At the r2SCAN+rVV10 level, BiIn3Te2 (space group No. 139) shows a magnetic moment of 0.00 μB/atom.
According to DFT (r2SCAN), Y2Mg2Fe (space group No. 139) has a principal component of the electric field gradient at the iron site of -7.06 ×10²¹ V/m² and an EFG asymmetry (Fe) of 0.00.